DFT results

r2SCAN predicts that Y4Ir2In5 (P2/m) has an interband ε2 (3 eV) of 11 and an interband ε2 (5 eV) of 7.4.